Simulation summary

Q: What does DFT-r2SCAN give for Ta2NiRh2 (space group Cmc21, no. 36)?
A: The ε2 at 0.5 eV excluding the intraband (Drude) term is 71, the ε2 at 0.75 eV excluding the intraband (Drude) term is 52, the ε2 at 1 eV excluding the intraband (Drude) term is 26, the ε2 at 1.25 eV excluding the intraband (Drude) term is 18, the ε2 at 1.5 eV excluding the intraband (Drude) term is 18 and the ε2 at 2 eV excluding the intraband (Drude) term is 18.

Task: estimate the DFT-r2SCAN result for CaZr4Zn5 (space group P4/mmm).
Answer: ε2 at 3 eV excluding the intraband (Drude) term 14 and ε2 at 5 eV excluding the intraband (Drude) term 6.2

Q: What does DFT-r2SCAN give for La8Ag2Zn (space group C2/m)?
A: The ε2 at 3 eV excluding the intraband (Drude) term is 7.9 and the ε2 at 5 eV excluding the intraband (Drude) term is 3.7.

Q: What does DFT-r2SCAN give for Zr6CO2 (space group P-31m, no. 162)?
A: The ε2 at 0.5 eV excluding the intraband (Drude) term is 61, the ε2 at 0.75 eV excluding the intraband (Drude) term is 40, the ε2 at 1 eV excluding the intraband (Drude) term is 24, the ε2 at 1.25 eV excluding the intraband (Drude) term is 16, the ε2 at 1.5 eV excluding the intraband (Drude) term is 17 and the ε2 at 2 eV excluding the intraband (Drude) term is 16.

Task: estimate the DFT-r2SCAN result for Pd3Pt2In4 (space group C2/m, no. 12).
Answer: ε2 at 0.5 eV excluding the intraband (Drude) term 55, ε2 at 0.75 eV excluding the intraband (Drude) term 28, ε2 at 1 eV excluding the intraband (Drude) term 22, ε2 at 1.25 eV excluding the intraband (Drude) term 19, ε2 at 1.5 eV excluding the intraband (Drude) term 14 and ε2 at 2 eV excluding the intraband (Drude) term 8.9

Task: estimate the DFT-r2SCAN result for TaNi2Ir (space group P4/mmm).
Answer: ε2 at 3 eV excluding the intraband (Drude) term 27 and ε2 at 5 eV excluding the intraband (Drude) term 10

Task: estimate the DFT-r2SCAN result for Ag8Zn2Sn (space group P2/m, no. 10).
Answer: ε2 at 3 eV excluding the intraband (Drude) term 7.4 and ε2 at 5 eV excluding the intraband (Drude) term 3.3

Task: estimate the DFT-r2SCAN result for LaPt4In6 (space group I-42m, no. 121).
Answer: ε2 at 3 eV excluding the intraband (Drude) term 17 and ε2 at 5 eV excluding the intraband (Drude) term 6.7

Q: What does DFT-r2SCAN give for Sc3NiRu2 (space group Cmmm, no. 65)?
A: The ε2 at 3 eV excluding the intraband (Drude) term is 12 and the ε2 at 5 eV excluding the intraband (Drude) term is 13.

Task: estimate the DFT-r2SCAN result for CaU3P4 (space group Cmmm, no. 65).
Answer: ε2 at 3 eV excluding the intraband (Drude) term 9.5 and ε2 at 5 eV excluding the intraband (Drude) term 6.6

Q: What does DFT-r2SCAN give for CuAu5Zn8 (space group I-4, no. 82)?
A: The ε2 at 0.5 eV excluding the intraband (Drude) term is 184, the ε2 at 0.75 eV excluding the intraband (Drude) term is 97, the ε2 at 1 eV excluding the intraband (Drude) term is 62, the ε2 at 1.25 eV excluding the intraband (Drude) term is 42, the ε2 at 1.5 eV excluding the intraband (Drude) term is 31 and the ε2 at 2 eV excluding the intraband (Drude) term is 19.

Task: estimate the DFT-r2SCAN result for Ba2Ir3PtSn4 (space group P-4m2).
Answer: ε2 at 3 eV excluding the intraband (Drude) term 8.1 and ε2 at 5 eV excluding the intraband (Drude) term 6.4